Simulation summary

* tetragonal TiMnCa2O6 (space group I4/m, #87): r2SCAN+U TN 30 K, molecular-field ordering temperature 42 K, θCW -77 K, magnon bandwidth 9.2 meV, maximum magnon velocity v_max 5.3 km/s, minimum magnon velocity v_min 3.1 km/s
* tetragonal SnInMg2Sr (space group I4mm, #107): DFT (r2SCAN) Fermi-level DOS including spin-orbit effects 0.23 per eV per atom
* rhombohedral Cd3K2F8 (space group R-3m, #166): DFT (r2SCAN) crystal density 3.96 g/cm3, decomposition energy ΔEd (compound minus competing phases) 46 meV per atom, cohesive energy 3.53 eV per atom
* YInOSe2 (space group P4/nmm): DFT (r2SCAN) (remark: doubtful) hole eff. mass (directional harmonic avg.) 0.565 mₑ
* AlGaAs2 (001) covered by Hf3Rh5: r2SCAN with HSE06 band edges (remark: this method failed its lab check) Ec − EF at the interface 0.92 eV, EF − Ev at the interface 0.82 eV
* monoclinic KAuN12 (space group C2/c, #15): r2SCAN shifted to the HSE06 gap static index of refraction (electronic only) 2.08, high-frequency relative permittivity 4.31, n(589 nm) 2.26, birefringence Δn at long wavelengths 0.781, Δn(589 nm) 1.021, optical absorption edge at 1 μm⁻¹ (direct transitions only) 2.70 eV
* hexagonal Sn3Sc5 (space group P63/mcm, #193): BEEF-vdW formation enthalpy -0.64 eV per atom
* 2H-tungsten(IV) sulfide (space group P63/mmc, #194): HSE06+SOC thermoelectric power of the undoped crystal at 900 K with density-of-states scattering 664 μV K⁻¹
* orthorhombic BaTe5 (space group Cmmm, #65): r2SCAN+rVV10 principal component of the electric field gradient at the barium site 6.83 ×10²¹ V/m², EFG asymmetry parameter η at the Ba site 0.96, Ba quadrupolar coupling magnitude 39.0 MHz, highest-frequency Ba NQR line 22.3 MHz
* tetragonal ReOBr4 (space group I4/m, #87): r2SCAN+rVV10 ε2^inter(0.5 eV) 7.6, ε2^inter(0.75 eV) 4.2, ε2^inter(1 eV) 9.8, ε2^inter(1.25 eV) 12, ε2^inter(1.5 eV) 11, ε2^inter(2 eV) 15
* beta-gallium sesquioxide, F–Ge complex (FO–GeGa): hybrid DFT (HSE06) association energy ((F_{O}–Ge_{Ga})^+2 formed from F_{O}^+1 + Ge_{Ga}^+1, positive if bound) -0.86 eV, association energy ((F_{O}–Ge_{Ga})^0 formed from F_{O}^+1 + Ge_{Ga}^+1 + 2 e⁻, positive if bound) 0.14 eV
* monoclinic Ni5Co (space group P2/m, #10), (001) surface, 6.0 Å slab: DFT (PBEsol) ⟨dNN⟩ 2.417 angstrom, film thickness (nucleus to nucleus) 3.947 angstrom, minimum atomic pair distance r_min 2.415 angstrom
* CsInTe (space group Cmcm): PET-OMat-S (machine-learned potential) formation enthalpy -0.70 eV per atom
* orthorhombic PtRh5Ta6 (space group Immm, #71): DFT (r2SCAN) mean Ta Bader volume 13.7 Å^3, mean Rh Bader volume 17.3 Å^3, mean Pt Bader volume 19.5 Å^3
* orthorhombic bismuth(III) fluoride: hybrid DFT (HSE06) calculated direct band gap 6.28 eV, calculated band-gap energy (incl. SOC) 5.03 eV, calculated direct gap Eg,dir with spin-orbit coupling included 5.14 eV
* orthorhombic PtScGe (space group Pnma, #62), neutral Sc self-interstitial (Sc_{i}), 24-atom cell, chemical potentials of the pure elements: PET-OMAD-S (machine-learned potential) (remark: doubtful: the cell, or its vacuum, may be too small for this result) formation energy 1.97 eV
* rhombohedral CoInB2O6 (space group R-3, #148): r2SCAN+U (remark: without LO-TO splitting) maximum zone-center phonon frequency (no LO-TO splitting) 1266 cm-1
* HfTi2Pt4Sb4 (space group Ama2): hybrid DFT (HSE06) calculated smallest valence-to-conduction band gap at the same k-point 1.371 eV
* orthorhombic Ga5PdBa2 (space group Cmcm, #63): DFT (r2SCAN) worst-axis resistivity scaling figure of merit ρ0 × λ 83.8 ×10⁻¹⁶ Ω m²
* EuAl4S7 (space group Pmn21): DFT (r2SCAN) dNN(Al–S) 2.22 angstrom, dNN(Eu–S) 3.01 angstrom
* monoclinic Ca4Te2SeS (space group P2/m, #10), hole carriers: r2SCAN+SOC largest ratio of power factor to scattering time at 600 K with a thermopower of at least 100 μV/K in magnitude 8.2 ×10¹⁰ W/(m K² s)
* orthorhombic palladium phosphide sulfide (PdPS) (space group Pbcn, #60), at T = 300 K: r2SCAN+rVV10 lattice thermal conductivity along the a axis within a single 100 nm grain 1.2 W/m-K, b-axis lattice thermal conductivity of a single 100 nm grain 12 W/m-K, κL ∥ c (within one 100 nm grain) 15 W/m-K
* HfTiAl4 (space group F-43m): DFT (r2SCAN) Fermi-level DOS including spin-orbit effects 0.22 per eV per atom, E_coh (SOC) 4.62 eV per atom
* Ba2ZnWO6 (space group Fm-3m), +3.6% biaxial strain in the (110) plane: PET-OMAD-S (machine-learned potential) strain energy Es 24.51 meV per atom, average in-plane normal stress (+ tensile, − compressive) 7.780 GPa
* rhombohedral Fe25Al2 (space group R-3m, #166), well-separated dopants: CHGNet 0.3.0 (machine-learned potential) (remark: doubtful: the cells may differ in a second way, such as a distortion that only some of them made, so their differences needn't come from the stated change) defect–defect interaction energy (negative if attractive) -0.101 eV
* C13H11N3O2S (space group P-1): r2SCAN+rVV10 N 2p orbital occupancy per atom 3.2, band center ε_2p − E_VBM of occupied N states -4.50 eV, S 3p orbital occupancy per atom 1.6, band center ε_3p − E_VBM of occupied S states -7.65 eV
* Ni4GeSi (space group P4mm): DFT-LDA near-Fermi-level density of states (DOS, window half-width ≈ 0.2 eV) 0.243 states/eV per atom
* orthorhombic Ba2PO3N (space group Pnma, #62): DFT (r2SCAN) Ba RMS displacement per axis at 298 K 0.091 angstrom, P RMS displacement per axis at 298 K 0.072 angstrom, O RMS displacement per axis at 298 K 0.113 angstrom, N RMS displacement per axis at 298 K 0.096 angstrom
* orthorhombic Al9HfTa2 (space group Fmmm, #69): MS2 (remark: doubtful: it includes the strain energy of another functional's geometry) formation enthalpy -0.34 eV per atom
* orthorhombic IrLa3Sb (space group Pnma, #62): r2SCAN+rVV10 La 5d orbital occupancy per atom 2.1, centre of gravity of the occupied La 5d states with respect to the Fermi energy -2.18 eV, La 4f orbital occupancy per atom 0.2, centre of gravity of the occupied La 4f states with respect to the Fermi energy -2.09 eV, Ir 5d orbital occupancy per atom 8.0, centre of gravity of the occupied Ir 5d states with respect to the Fermi energy -2.75 eV
* cubic TlPt4Ca (space group F-43m, #216): DFT (r2SCAN) CIELAB lightness L* 81, a* value 3, yellowness (b*) -1, chroma (C*ab) 3
* tetragonal SnSrSSe (space group P4/mmm, #123): DFT (PBEsol) calculated band gap Eg 0.00 eV